La3Ir3O11 [Pn-3]
functional: r2SCAN
plasma energy: 0.61 eV
Fermi-surface rms average of vF: 0.91 ×10⁵ m/s
bulk resistivity × electron mean free path: 131 ×10⁻¹⁶ Ω m²
current spin polarization: 60 %

HfTa2AlC2 [P63/mmc]
functional: r2SCAN
number of 5d electrons per hafnium atom in filled states: 2.9
number of 5d electrons per tantalum atom in filled states: 3.9
EF-referenced center of mass of the occupied Ta 5d partial DOS: -3.29 eV
number of 3p electrons per aluminum atom in filled states: 2.2
EF-referenced center of mass of the occupied Al 3p partial DOS: -3.22 eV
number of 2p electrons per carbon atom in filled states: 3.3

orthorhombic SZr2 [Pnnm], neutral Zr monovacancy, 4g (0.42, 0.25, 0), zirconium-rich growth
functional: r2SCAN
formation energy of the unrelaxed defect: 1.89 eV
variation of the total magnetic moment: 0.0 μ_B

monoclinic FLaO3Se [P21/c]
functional: r2SCAN
shear elastic modulus: 26.1 GPa
Young's modulus of elasticity: 68.8 GPa
Poisson's ratio ν: 0.32
mass density: 5.19 g/cm^3
bulk modulus under hydrostatic loading: 62.2 GPa
universal anisotropic index: 0.95

monoclinic CuNi2Se6 [C2/m]
functional: HSE12
theoretical energy band gap: 0.0 eV

Na3Rh2VS6 [C2/m]
functional: r2SCAN
saturation magnetization: 0.11 T

PuCoBC [P4/nmm]
functional: r2SCAN
mean atoms-in-molecules (AIM) charge on Pu: 1.73 e
mean atoms-in-molecules (AIM) charge on Co: -0.10 e
mean atoms-in-molecules (AIM) charge on B: 0.29 e
mean atoms-in-molecules (AIM) charge on C: -1.91 e

monoclinic LiO8RhS2 [C2/m]
functional: r2SCAN
b-axis electron effective mass: 0.70 m₀
electron mass 2° off the [101] direction: 8.5 m₀
electron mass 13° off the [10−1] direction: 13 m₀

cubic Ga3Ir2O12Y3 [Ia-3d]
functional: r2SCAN
theoretical energy band gap: 1.9 eV

trigonal F6IrLiSr [P312]
functional: r2SCAN
cell volume per atom: 14 Å3/atom

orthorhombic Cr6V5W [Cmmm]
functional: r2SCAN
total magnetic moment per atom: 0.3 μB/atom

Sn3Pt2S8Se2 [P3m1], -1% uniaxial strain along [11-20]
functional: PET-OMat-S+D3(BJ) (machine-learned potential)
remark: without LO-TO splitting
top zone-centre optical mode: 349 cm-1